shandite-type Sn$_2$Ni$_3$S$_2$, neutral V$_{\mathrm{Ni}}$ defect, at the Ni-rich extreme / DFT (r2SCAN) / defect formation energy: 0.45 eV